According to r²SCAN, BiRuS (bismuth ruthenium sulfide) (space group P2₁/c) has a rms displacement along one axis at 298 K (Bi) of 0.064 Å, a rms displacement along one axis at 298 K (Ru) of 0.057 Å and a rms displacement along one axis at 298 K (S) of 0.066 Å.